Q: What does r2SCAN+rVV10 give for bismuth tellurobromide/cadmium iodide bilayer?
A: The E_bind is 9.13 meV Å⁻², the interfacial distance is 3.61 Å and the interface dipole (ID) is 0.0330 eV.

Q: What does r2SCAN+rVV10 give for BiITe/bismuth triiodide bilayer?
A: The E_bind is 9.73 meV Å⁻² and the interfacial distance is 3.739 Å.

Q: What does r2SCAN+rVV10 give for MgPSe3/gallium(II) sulfide bilayer?
A: The E_bind is 12.1 meV Å⁻², the interfacial distance is 3.53 Å and the interface dipole (ID) is -0.0146 eV.

Task: estimate the r2SCAN+rVV10 result for WTeSe on ZrS2.
Answer: E_bind 15.91 meV Å⁻², interfacial distance 3.364 Å and interface dipole (ID) -0.146 eV

Q: What does r2SCAN+rVV10 give for hafnium trisulfide/gallium(II) sulfide bilayer?
A: The E_bind is 14.96 meV Å⁻², the interfacial distance is 3.428 Å and the interface dipole (ID) is -0.009 eV.

Task: estimate the r2SCAN+rVV10 result for gallium selenide/CdPSe3 bilayer.
Answer: E_bind 12.15 meV Å⁻², interfacial distance 3.582 Å and interface dipole (ID) 0.00 eV

Q: What does r2SCAN+rVV10 give for molybdenum trioxide/molybdenum diselenide bilayer (remark: unreliable, as it has next to no gap)?
A: The E_bind is 12.27 meV Å⁻².

Q: What does r2SCAN+rVV10 give for Bi2Te2Se/hafnium nitride bromide bilayer?
A: The E_bind is 13.34 meV Å⁻² and the interfacial distance is 3.604 Å.

Task: estimate the r2SCAN+rVV10 result for phosphorene/tin diselenide bilayer (remark: unreliable, as it has next to no gap).
Answer: E_bind 16.20 meV Å⁻², interfacial distance 3.426 Å and interface dipole (ID) -0.107 eV

Task: estimate the r2SCAN+rVV10 result for molybdenum diselenide/bismuth telluroiodide bilayer.
Answer: E_bind 13.3 meV Å⁻², interfacial distance 3.62 Å and interface dipole (ID) 0.0227 eV

Task: estimate the r2SCAN+rVV10 result for germanium monosulfide/hafnium disulfide bilayer.
Answer: E_bind 16.24 meV Å⁻², interfacial distance 3.214 Å and interface dipole (ID) -0.154 eV

Task: estimate the r2SCAN+rVV10 result for MoSeTe on Mo0.25W0.75S2.
Answer: E_bind 17.6 meV Å⁻², interfacial distance 3.65 Å and interface dipole (ID) -0.0870 eV

Q: What does r2SCAN+rVV10 give for gallium(II) sulfide/tungsten ditelluride bilayer?
A: The E_bind is 14.60 meV Å⁻², the interfacial distance is 3.728 Å and the interface dipole (ID) is -0.013 eV.

Task: estimate the r2SCAN+rVV10 result for magnesium thioaluminate/BiBrTe bilayer.
Answer: E_bind 11.35 meV Å⁻², interfacial distance 3.719 Å and interface dipole (ID) -0.064 eV

Task: estimate the r2SCAN+rVV10 result for MoxW1−xSe2 (x = 0.75)/molybdenum diselenide bilayer.
Answer: E_bind 17.3 meV Å⁻², interfacial distance 3.54 Å and interface dipole (ID) 0.0149 eV

Q: What does r2SCAN+rVV10 give for lead iodide/titanium nitride bromide bilayer?
A: The E_bind is 8.98 meV Å⁻² and the interfacial distance is 3.644 Å.

Q: What does r2SCAN+rVV10 give for carbon monofluoride/germanium monosulfide bilayer?
A: The E_bind is 13.4 meV Å⁻², the interfacial distance is 3.05 Å and the interface dipole (ID) is -0.0578 eV.

Task: estimate the r2SCAN+rVV10 result for gallium selenide/bismuth tellurobromide bilayer.
Answer: E_bind 10.54 meV Å⁻² and interfacial distance 3.502 Å

Task: estimate the r2SCAN+rVV10 result for MoxW1−xSe2 (x = 0.5)/platinum diselenide bilayer.
Answer: E_bind 15.94 meV Å⁻², interfacial distance 3.491 Å and interface dipole (ID) -0.056 eV

Q: What does r2SCAN+rVV10 give for magnesium thioaluminate/molybdenum disulfide bilayer?
A: The E_bind is 14.7 meV Å⁻², the interfacial distance is 3.38 Å and the interface dipole (ID) is -0.116 eV.

Task: estimate the r2SCAN+rVV10 result for germanium diiodide/BiITe bilayer.
Answer: E_bind 10.54 meV Å⁻² and interfacial distance 3.723 Å